Calculated properties

Calculations on LiAgPdF₆ in P3̄1c with r2SCAN shifted to the HSE06 gap yield a refractive index at 589 nm (E ⊥ c) of 3.10 and an index of refraction for c-polarized light (589 nm) of 3.56. With r2SCAN, we obtain for Y₄Ga₂O in I4/mmm an Y 4d partial density of states at the Fermi level per eV per Y atom of 0.28, a Ga 4s partial density of states at the Fermi level per eV per Ga atom of 0.013, a Ga 4p partial density of states at the Fermi level per eV per Ga atom of 0.25 and an O 2p partial density of states at the Fermi level per eV per O atom of 0.016. With r2SCAN+rVV10, we obtain for the Fe(110)/Mg-terminated KMgF₃(001) (cubic perovskite type) interface (remark: this method failed a lab check: a work of adhesion's change between two substrates) an interfacial work of separation of 0.60 J/m², a min(W_sep, 2γ_metal) of 0.60 J/m² and a contact angle (CA) of 142 °. With r2SCAN+rVV10, against HSE06's band edges, we obtain for the point defect As(Se) in Zn₃BeSe₄ in I4̄2m a dopant acceptor level above the VBM of 0.94 eV and a depth ΔE of the deepest defect level from the closer of Ec and Ev of 0.94 eV. With r2SCAN+rVV10, we obtain for Sn₄AsSe₃ in I4/mmm an unscreened Drude plasma frequency ħω_p of 3.94 eV, a smallest principal value of unscreened ħω_p of 2.93 eV, a lowest plasmon energy ħω_pl of 15.77 eV, a solar absorptivity of the opaque material of 39 %, a T_vis of a 10 nm film of 9 % and a spectral width of the indefinite-permittivity range of 0.00 eV. With r2SCAN, we obtain for the Ga(Si)–B(C) pair in 4H-silicon carbide in P6₃mc an acceptor level (0/-) above Ev of 0.64 eV and a double acceptor level (-/2-) above Ev of 1.53 eV. Calculations on Au3NbSe2STe in Cm with PBEsol yield a V/N of 26.9 Å3/atom. With r2SCAN, we obtain for Sc₂CrRu₃ in P6₃/mmc an unscreened Drude plasma frequency ħω_p of 3.06 eV, a smallest principal value of unscreened ħω_p of 2.69 eV, a lowest plasmon energy ħω_pl of 10.04 eV, a plasmonic quality factor −ε1/ε2 at 633 nm of 0.25, a solar absorptivity of the opaque material of 34 % and a T_vis of a 10 nm film of 16 %. With HSE06, we obtain for FrCu(SO₄)₂ in P1̄ a calculated VBM–CBM gap of 2.21 eV. With r2SCAN, we obtain for Pd₅Pt₆Bi in Immm an interband ε2 at 0.5 eV of 186, an interband ε2 at 0.75 eV of 86, an interband ε2 at 1 eV of 53, an interband ε2 at 1.25 eV of 42, an interband ε2 at 1.5 eV of 32 and an interband ε2 at 2 eV of 22. Calculations on the point defect In(Ag) in tetragonal silver indium sulfide with r2SCAN with HSE06 band edges (remark: further charges may be stable) yield a number of unpaired spins in charge state +2 of 0.00 and a number of unpaired spins in charge state +1 of 1. With r2SCAN+U, we obtain for CaLaFeSbO₆ in P1 a valence-band separation Ev1 − Ev2 within the VBM spin channel of 0.01 eV. Calculations on non-crystalline SiO₂–GeO₂ (90 mol% SiO₂, 10 mol% GeO₂) with r2SCAN+rVV10 (remark: a learned potential made the glass) yield a harmonic phonon specific heat at 500 K of 0.911 J/(g K) and a harmonic phonon specific heat at 600 K of 0.971 J/(g K). Calculations on Li3Sm2TmSe6 in C2/m with r2SCAN yield an effective mass of electrons along the crystallographic b axis of 0.42 m_0, an electron effective mass along a of 0.42 m_0 and an effective mass of electrons along the ab-plane normal of 0.53 m_0. Calculations on Cs4BiSbCl12 in I41/amd (at 300 K) with r2SCAN+rVV10 yield an ω at 50% κph accumulation of 21 cm-1 and an ω at 90% κph accumulation of 45 cm-1. Calculations on electrons in the conduction band of wurtzite-stannite copper zinc germanium sulfide in Pmn2₁ with HSE06 + SOC yield a S at carrier concentration 1e+18 cm⁻³ and T = 900 K of -511 μV/K, a S at carrier concentration 1e+19 cm⁻³ and T = 900 K of -321 μV/K, a S at carrier concentration 1e+20 cm⁻³ and T = 900 K of -183 μV/K and a S at carrier concentration 1e+21 cm⁻³ and T = 900 K of -102 μV/K. Experimentally, unstrained MnSi (P213) has a band gap of 0 eV (a metal, no gap). Calculations on B20 manganese monosilicide in P2₁3 ((001) plane strained biaxially by +2.25%) with HSE06 yield a calculated VBM–CBM gap of 0.00 eV. With r2SCAN, we obtain for PdAgAu₂ in P4/mmm a reflectance at 450 nm of 51 %, a reflectance at 550 nm of 52 %, a reflectance at 633 nm of 62 % and a reflectance at 650 nm of 63 %. With r2SCAN, we obtain for ZrCoP in Pnma a L* of 76, a CIE a* of 2, a CIELAB b* of 2 and a chroma (C*ab) of 2. Calculations on CsLuW2O8 in P2/c (at 600 K) with r2SCAN yield a lattice thermal conductivity (kL) of 1.2 W/m·K, a lattice thermal conductivity without isotope scattering of 1.2 W/m·K, a lattice thermal conductivity at a grain size of 100 nm of 1.1 W/m·K, a phonon thermal diffusivity of 0.48 mm²/s, a constant-volume volumetric heat capacity ρc_v of 2.54 MJ/(m³ K) and an anharmonic phonon linewidth as a percentage of phonon frequency (weighted by heat capacity) of 5.6. Calculations on Sr₂ZnO₂(SO₄) in Pca2₁ with r2SCAN yield a ρ of 4.22 g/cc and a cohesive energy (E_coh) of 4.87 eV/atom. With r2SCAN+rVV10 and r2SCAN, we obtain for cubic Na3SbSe4 in I-43m an effective e33 along the optimum direction of 0.86 C/m2, a magnitude of the piezoelectric charge constant under hydrostatic pressure of 0.0 pC/N, a highest longitudinal piezoelectric coefficient g of 412 mV m/N, a maximum k_t² of 17.9 % and a maximum effective transverse piezoelectric coefficient e31,f of 1.28 C/m2. When ZnSiP2 (I-42d) is measured, the smallest direct gap is 2.96 eV (298 K). With HSE06, we obtain for chalcopyrite ZnSiP2 in I-42d a calculated minimum vertical gap between the valence and conduction bands of 1.96 eV. Calculations on Rh₆IrPd in P4/mmm with r2SCAN yield a Rh 4d partial density of states at the Fermi level per eV per Rh atom of 1.14, an Ir 5d partial density of states at the Fermi level per eV per Ir atom of 0.90 and a Pd 4d partial density of states at the Fermi level per eV per Pd atom of 0.77. With r2SCAN+rVV10, we obtain for AgAuTe2 in C2/m a real relative permittivity (n² − k²) at 633 nm of -4.9 and an imaginary relative permittivity (2nk) at 633 nm of 13. With r2SCAN+rVV10, we obtain for a film of cubic TiN(100) on orthorhombic Ti₃B₄(001) an interfacial work of separation of 1.87 J/m², a smallest cross-interface atomic separation of 2.21 Å and a contact potential difference Φ(TiN) − Φ(Ti₃B₄) of -0.98 eV. With r2SCAN+rVV10 and HSE06, we obtain for MnInAlSe₄ in I4̄ (remark: signs depend on the cell's orientation) a piezoelectric stress coefficient e14 of 0.17 C/m2, a piezoelectric stress coefficient e15 of 0.03 C/m2, a piezoelectric stress coefficient e31 of 0.03 C/m2 and a piezoelectric stress coefficient e36 of 0.19 C/m2. Calculations on ZnGa₂SiN₄ in I4̄2m with HSE06 with spin-orbit coupling where it matters, at 300 K yield a HSE06 electron DOS mass of 0.27 m_0. With r2SCAN+rVV10, we obtain for CsPbVSe4 in P212121 a ΔEf of -0.92 eV/atom. Calculations on YHfPt in P4/nmm with r2SCAN yield an Y 4d partial density of states at the Fermi level per eV per Y atom of 1.25, a Hf 5d partial density of states at the Fermi level per eV per Hf atom of 0.76 and a Pt 5d partial density of states at the Fermi level per eV per Pt atom of 0.15. With rev-vdW-DF2, we obtain for Mg₂Ga₂Se₅ in P3̄m1 an elastic constant C13 of 15.24 GPa, an elastic constant C33 of 58.37 GPa, an elastic constant C44 of 12.99 GPa and a νH of 0.278. Calculations on Be3GePN5 in P21 with evGW0 yield a calculated VBM–CBM gap of 7.30 eV.